Calculated properties

tetragonal CoPt₈ (I4/mmm), (110) slab
functional: r2SCAN
work function φ: 5.62 eV